DFT results

When Zr2SnP (space group R3m) is calculated with r²SCAN, the C11 is 136 GPa, the C12 is 91.4 GPa, the C13 is 94.2 GPa, the C33 is 180 GPa, the C44 is 79.4 GPa and the C14 is -18.0 GPa.